crystal & space group & case & functional & remark & result \\
\hline
Li$_2$In$_2$SiSe$_6$ & Cc, #9 & vacancy on the In sublattice (V$_{In}$), 4a position (0.34, 0.07, 0.01), optimal growth conditions for forming this defect & r2SCAN+rVV10 with HSE06 band edges & further charges may be stable & formation energy with Fermi level at valence band top (charge +3) 0.95 eV; formation energy with Fermi level at valence band top (charge +2) 0.80 eV; formation energy with Fermi level at valence band top (charge +1) 1.18 eV; formation energy with Fermi level at valence band top (charge 0) 2.38 eV; formation energy with Fermi level at valence band top (charge -1) 3.27 eV; formation energy with Fermi level at valence band top (charge -2) 5.11 eV \\
Cu$_3$PSe$_2$S$_2$ & Pmn2$_1$, #31 & N atom occupying a Se lattice site (N$_{Se}$), 2a position (0, 0.14, 0.61), optimal growth conditions for forming this defect & r2SCAN with HSE06 band edges & - & formation energy with Fermi level at valence band top (charge 0) 2.13 eV; formation energy with Fermi level at valence band top (charge -1) 2.19 eV \\
YOF & Pnma, #62 & vacancy on the F sublattice (V$_{F}$), growth conditions most conducive to defect formation & r2SCAN with HSE06 band edges & further charges may be stable & formation energy with Fermi level at valence band top (charge +1) -3.82 eV; formation energy with Fermi level at valence band top (charge -1) 5.82 eV \\
K$_2$AgAs$_3$Se$_6$ & P2$_1$/c, #14 & vacancy on the K sublattice (V$_{K}$), 4e site at (0.08, 0.12, 0.24), most favorable growth conditions for the defect & r2SCAN+rVV10 with HSE06 band edges & - & formation energy with Fermi level at valence band top (charge 0) 1.27 eV; formation energy with Fermi level at valence band top (charge -1) 1.46 eV \\
hexagonal tungsten bronze-type AlF$_3$ & - & S atom occupying a F lattice site (S$_{F}$), 16h site at (0.18, 0.11, 0.53), under the most favorable growth conditions for the defect & r2SCAN with HSE06 band edges & further charges may be stable & formation energy with Fermi level at valence band top (charge +3) -4.62 eV; formation energy with Fermi level at valence band top (charge +2) -3.52 eV; formation energy with Fermi level at valence band top (charge +1) -0.85 eV; formation energy with Fermi level at valence band top (charge 0) 2.43 eV; formation energy with Fermi level at valence band top (charge -1) 8.90 eV \\
barium hafnium nitride BaHfN$_2$ & P4/nmm, #129 & vacancy on the Ba sublattice (V$_{Ba}$), growth conditions most conducive to defect formation & r2SCAN with HSE06 band edges & further charges may be stable & formation energy with Fermi level at valence band top (charge -1) 4.75 eV; formation energy with Fermi level at valence band top (charge -2) 5.15 eV \\
MgGeN2 & I-42d & Mg vacancy, in equilibrium with the phases into which the crystal would decompose & r2SCAN with HSE06 band edges & further charges may be stable & formation energy with Fermi level at valence band top (charge -2) 9.45 eV \\
CaC2-type BaO$_2$ & - & N atom occupying an O lattice site (N$_{O}$), at the chemical potentials of the host's decomposition phases & r2SCAN with HSE06 band edges & - & formation energy with Fermi level at valence band top (charge +1) 0.90 eV; formation energy with Fermi level at valence band top (charge 0) 2.20 eV; formation energy with Fermi level at valence band top (charge -1) 4.88 eV \\